DFT results

Compound  Symmetry  Case  Method  Calculated Eg [eV]
monoclinic BaVO(H₂PO₄)(PO₄)·H₂O  No. 14  -  hybrid DFT (HSE06)  3.91
rhombohedral CsLi₂LaI₆  No. 148  -  hybrid DFT (HSE06)  4.34
cubic Y₂AuAg  No. 225  -  hybrid DFT (HSE06)  0.00
KCd2Zn2As3  R-3m  (11-20) surface, 4.2 Å film  hybrid DFT (HSE06)  1.81